Simulation summary

Q: What does r2SCAN give for LaMnGe3 (lanthanum manganese germanide) (P63/mmc)?
A: The energy above hull is 50 meV/atom, the cohesive energy is 4.27 eV/atom, the states at Fermi level is 0.42 per eV per atom, the unenhanced Sommerfeld coefficient is 5.00 mJ/(mol K²) and the density is 6.80 g/cm³.

Task: estimate the r2SCAN result for V2Fe3Zn intermetallic (P4/mmm).
Answer: energy above hull 113 meV/atom, cohesive energy 4.15 eV/atom, states at Fermi level 0.65 per eV per atom, unenhanced Sommerfeld coefficient 9.24 mJ/(mol K²) and density 7.44 g/cm³